Compound & Space group & Functional & Result \\
\hline
HoHg(100) covered by LaRh(010) & - & r²SCAN+rVV10 & interfacial work of separation 2.09 J m⁻²; minimum interfacial distance 2.78 Å; contact potential difference V_CPD -0.58 eV \\
Al22Mg7O40 & Cm & r2SCAN & high-frequency dielectric constant 2.95; ε_ionic 5.46; refr. index 1.72; birefringence magnitude 0.006; reflectivity below the band gap 0.070; electronic polarizability volume 60.7 Å³ per formula unit \\
Cu2WS4(001) covered by Ag(100) & - & r²SCAN+rVV10 & minimum interfacial distance 2.56 Å; potential step due to the interface dipole -0.278 eV \\
PuKO2 & P6_3/mmc & r2SCAN & μ0M 0.84 T \\